Computed values

ZrSmF7 [P21/c] | r2SCAN | stiffness matrix element C11: 87.4 GPa | stiffness matrix element C12: 22.0 GPa | stiffness matrix element C13: 36.7 GPa | stiffness matrix element C22: 60.9 GPa | stiffness matrix element C23: 37.8 GPa | stiffness matrix element C33: 89.1 GPa
AlPt6Mn [P4/mmm] | r2SCAN | stiffness matrix element C11: 317 GPa | stiffness matrix element C12: 194 GPa | stiffness matrix element C13: 195 GPa | stiffness matrix element C33: 322 GPa | stiffness matrix element C44: 109 GPa | stiffness matrix element C66: 107 GPa
CsTeSe3 [P21/c] | r2SCAN+rVV10 | stiffness matrix element C46: -2.0 GPa
RuPdP [F-43m] | r2SCAN | stiffness matrix element C11: 452 GPa | stiffness matrix element C12: 113 GPa | stiffness matrix element C44: 55.7 GPa
La2Pt4CuSi3 [P-4m2] | r2SCAN | stiffness matrix element C11: 224 GPa | stiffness matrix element C12: 90.3 GPa | stiffness matrix element C13: 127 GPa | stiffness matrix element C33: 224 GPa | stiffness matrix element C44: 62.1 GPa | stiffness matrix element C66: 10.4 GPa
NH4VO(PO4)·H2O [P21] | r2SCAN+U+rVV10 | stiffness matrix element C46: 2.5 GPa
NiTaP2 [Pnma] | r2SCAN | stiffness matrix element C11: 298 GPa | stiffness matrix element C12: 125 GPa | stiffness matrix element C13: 129 GPa | stiffness matrix element C22: 378 GPa | stiffness matrix element C23: 135 GPa | stiffness matrix element C33: 305 GPa
NbAgS2 [P63/mmc] | r2SCAN | stiffness matrix element C11: 158 GPa | stiffness matrix element C12: 40.2 GPa | stiffness matrix element C13: 57.3 GPa | stiffness matrix element C33: 303 GPa | stiffness matrix element C44: 10.9 GPa
GaFeHf [Amm2] | r2SCAN | stiffness matrix element C44: 98.4 GPa | stiffness matrix element C55: 71.0 GPa | stiffness matrix element C66: 68.8 GPa
Na2TeBr6 [R-3] | r2SCAN+rVV10 | stiffness matrix element C15: 2.5 GPa
Au4Pd3Cr [Immm] | r2SCAN | stiffness matrix element C44: 56.8 GPa | stiffness matrix element C55: 57.2 GPa | stiffness matrix element C66: 74.9 GPa
Ta2CrF12 [P-1] | r2SCAN+U+rVV10 | stiffness matrix element C44: 15.4 GPa | stiffness matrix element C55: 19.7 GPa | stiffness matrix element C66: 9.9 GPa | stiffness matrix element C14: -2.9 GPa | stiffness matrix element C15: -1.5 GPa | stiffness matrix element C16: -0.2 GPa
TiHf2Te4 [C2/m] | r2SCAN+rVV10 | stiffness matrix element C46: 11.9 GPa
GaCu2PtSc4 [R-3m] | r2SCAN | stiffness matrix element C11: 174 GPa | stiffness matrix element C12: 78.5 GPa | stiffness matrix element C13: 62.8 GPa | stiffness matrix element C33: 193 GPa | stiffness matrix element C44: 44.9 GPa | stiffness matrix element C14: -16.3 GPa
SnPtCa [Pnma] | r2SCAN | stiffness matrix element C11: 120 GPa | stiffness matrix element C12: 46.7 GPa | stiffness matrix element C13: 64.6 GPa | stiffness matrix element C22: 152 GPa | stiffness matrix element C23: 87.6 GPa | stiffness matrix element C33: 143 GPa
Ba2CuAs2O8 [P-1] | r2SCAN | stiffness matrix element C11: 103 GPa | stiffness matrix element C12: 35.3 GPa | stiffness matrix element C13: 49.3 GPa | stiffness matrix element C22: 105 GPa | stiffness matrix element C23: 43.2 GPa | stiffness matrix element C33: 91.2 GPa
Lu2CoGe2 [C2/m] | r2SCAN | stiffness matrix element C44: 68.1 GPa | stiffness matrix element C55: 67.9 GPa | stiffness matrix element C66: 65.9 GPa | stiffness matrix element C15: -4.0 GPa | stiffness matrix element C25: 9.8 GPa | stiffness matrix element C35: 5.9 GPa
BaPd2Sn [Pmmn] | r2SCAN | stiffness matrix element C11: 124 GPa | stiffness matrix element C12: 38.1 GPa | stiffness matrix element C13: 33.1 GPa | stiffness matrix element C22: 75.0 GPa | stiffness matrix element C23: 37.3 GPa | stiffness matrix element C33: 73.4 GPa
beta-AgMgSb | r2SCAN | stiffness matrix element C11: 101 GPa | stiffness matrix element C12: 25.6 GPa | stiffness matrix element C13: 54.6 GPa | stiffness matrix element C33: 86.4 GPa | stiffness matrix element C44: 24.5 GPa | stiffness matrix element C66: 6.1 GPa
MgPdBi [F-43m] | r2SCAN | stiffness matrix element C11: 112 GPa | stiffness matrix element C12: 62.0 GPa | stiffness matrix element C44: 29.1 GPa
ZnCN3H6I3 [P1] | r2SCAN+rVV10 | stiffness matrix element C45: -0.1 GPa | stiffness matrix element C46: -0.3 GPa | stiffness matrix element C56: -0.6 GPa
Zn2MgBa [Pnma] | r2SCAN | stiffness matrix element C11: 44.0 GPa | stiffness matrix element C12: 25.4 GPa | stiffness matrix element C13: 27.8 GPa | stiffness matrix element C22: 59.2 GPa | stiffness matrix element C23: 19.3 GPa | stiffness matrix element C33: 46.6 GPa
Ru5TaTi6 [Immm] | r2SCAN | stiffness matrix element C11: 329 GPa | stiffness matrix element C12: 134 GPa | stiffness matrix element C13: 172 GPa | stiffness matrix element C22: 357 GPa | stiffness matrix element C23: 141 GPa | stiffness matrix element C33: 323 GPa
wolframite-type TaGaO4 [P2/c] | r2SCAN | stiffness matrix element C11: 335 GPa | stiffness matrix element C12: 178 GPa | stiffness matrix element C13: 175 GPa | stiffness matrix element C22: 340 GPa | stiffness matrix element C23: 138 GPa | stiffness matrix element C33: 382 GPa